Simulation summary

r2SCAN+D3(BJ)-ATM run on As4Rh4SSe3 (space group #8) finished: unit-cell volume = 426.4 Å³, number of formula units Z = 2
PBEsol+D3(BJ) run on cristobalite-type AsBO4 finished: unit cell volume = 135.5 Å³, number of formula units Z = 2, volume per atom = 11.29 Å³
r²SCAN run on BiCo2NaO6 (space group #146) finished: unit-cell volume (hexagonal axes, Z = 3) = 323.4 Å³
rev-vdW-DF2 run on Mn2Te6Ti (space group #164) finished: cell volume = 229.2 Å³, number of formula units Z = 1
GGA-PBEsol run on Sc2BN3 (space group P3m1) finished: unit cell volume = 139.7 Å³, number of formula units Z = 2
r2SCAN+D3(BJ) run on Hf2S2SeTaTe5Ti (space group #6) finished: volume of the conventional unit cell (12 atoms) = 319.3 Å³, volume per atom = 26.61 Å³
MACE-MPA-0 (machine-learned potential) run on Cd2Hg4Se9Te3Zn6 (space group #42) finished: volume of the unit cell = 2736 Å³, number of atoms in the cell = 96
r²SCAN run on H2MoP2Ti2 (space group #166) finished: unit-cell volume (hexagonal axes) = 241.5 Å³, number of formula units Z = 3